DFT results

rhombohedral Ca3Pb(CO3)4 (space group R32) | HSE06 | calculated smallest direct gap 5.91 eV | calculated Eg^SOC 4.93 eV | calculated SOC-corrected minimum direct gap 4.93 eV
tetragonal LiGe (space group I41/amd) | r2SCAN, for the best-conducting or the mean polarisation (remark: above a zero of ε1 at 1.54 eV that is too damped to count) | energy ħω_pl of the lowest plasma resonance (highest-conductivity or mean polarisation) 15.48 eV
monoclinic LiCaUN3 (space group P21/m) | r2SCAN shifted to the HSE06 gap | refractive index n for 589 nm light polarised at 29° to the c axis 2.37 | 589 nm refractive index along an indicatrix axis inclined at 42° to a 2.67 | refractive index at 589 nm for light polarized along b 2.84
cubic Zr4TcZn3 (space group Im-3m) | r2SCAN | G 54 GPa | Young's modulus 142 GPa